Within r2SCAN+SOC, Sn7Ge (space group Cm) is found to have a unit cell volume (16 atoms) of 538.2 Å³.
Within PBE, monoclinic Fe4Ni2Ge5 (space group C2/m, No. 12) is found to have a unit cell volume of 566.7 Å³ and a number of atoms in the cell of 44.
Within r²SCAN, Pt6TiV3Te3Se9S8 (space group P3) is found to have a unit cell volume of 688.8 Å³ and a number of atoms in the cell of 30.
Within PBEsol, Pb4S3Te (space group Cm) is found to have a unit cell volume of 533.5 Å³ and a number of formula units Z of 2.
orthorhombic Li6Cl4IBr (space group Cmmm, No. 65) was studied in LDA, where its unit cell volume equals 431.6 Å³ and its number of formula units Z equals 2.
AgSe3 (space group P4/mmm) was studied in PBE+D3(BJ), where its unit cell volume equals 85.95 Å³ and its number of atoms in the cell equals 4.
Within PBEsol, TlBiCl6 (space group R-3m) is found to have a unit cell volume (hexagonal axes) of 772.1 Å³ and a number of atoms in the cell of 24.
tetragonal Rb2YbNb2O7 (space group I4/mmm, No. 139) was studied in r²SCAN, where its unit cell volume (24 atoms) equals 356.2 Å³.